DFT results

According to DFT-r2SCAN, amorphous Ti55Al27Nb18 (remark: a learned potential made the glass; some cells are partly ordered) has a mass density (ρ) of 4.89 g/cm^3.

At the DFT-r2SCAN level, Pd₈As₂S (C2/m) shows a reflectance at 450 nm of 49 %, a reflectance at 550 nm of 48 %, a reflectance at 633 nm of 50 % and a reflectance at 650 nm of 51 %.

At the r2SCAN+rVV10 level, P63/mmc NiAs(10-10) on Pmc21 AlGaN2(100) [wurtzite (11-20)] (remark: this method failed a lab check: work of separation) shows a work of separation (WoS) of 1.07 J/m2.

According to DFT-r2SCAN, SrCuScSe₃ (Cmcm) (for T = 300 K) has a median mean free path of heat carriers of 18 nm, a median v_g (heat carriers) of 2.2 km s⁻¹ and a median relaxation time of heat-carrying phonons of 7.7 ps.